DFT results

[DFT-r2SCAN] Ga3Zn2Mg3 (Cmcm, #63): reflection dip wavelength λ_dip = 650 nm, dip reflectivity R_dip = 67 %
[DFT-r2SCAN] Ti4C2SeS (P-6m2, #187): reflection dip wavelength λ_dip = 440 nm, dip reflectivity R_dip = 33 %
[DFT-r2SCAN] AuSc4CSb (Cmcm, #63): reflection dip wavelength λ_dip = 420 nm, dip reflectivity R_dip = 38 %
[DFT-r2SCAN] ZnPdHfMg (F-43m, #216): reflection dip wavelength λ_dip = 420 nm, dip reflectivity R_dip = 36 %